luzonite Ga0.75Al0.25As, 600 K / r2SCAN / median MFP of heat-carrying phonons: 120 nm / thermal-conductivity-weighted median phonon group velocity: 2.5 km s⁻¹ / median relaxation time τ of the heat carriers: 36 ps
CsKSn2O3 [R-3m] / r2SCAN+rVV10 / volumetric mass density: 4.60 g/cm^3 / cohesive energy of the solid: 4.07 eV/atom
Bi3Se4(0001)/Cu3Au(110) / r2SCAN+rVV10 / work of separation: 1.65 J/m2 / shortest nearest-neighbour distance across the interface: 2.42 Å / contact potential: 0.206 eV
BiP5 [P21/m] / r2SCAN with spin–orbit coupling (remark: The undoped crystal's own electrons and holes change the coefficient by 10 μV/K or more up to 10²⁰ per cm³ at 300 K, up to 10²⁰ at 600 K and up to 10²⁰ at 900 K, and the second set's often at heavier doping and lower temperature too. Those values, of which some even have their sign reversed, hang on the overlap, and on giving electrons and holes the same relaxation time. r2SCAN can close a real gap. HSE06 gives these bands no gap) / smallest principal value of intrinsic σ/τ at 300 K: 3.4 ×10¹⁸ per Ω m s / smallest principal value of intrinsic σ/τ at 600 K: 4.7 ×10¹⁸ per Ω m s / smallest principal value of intrinsic σ/τ at 900 K: 6.1 ×10¹⁸ per Ω m s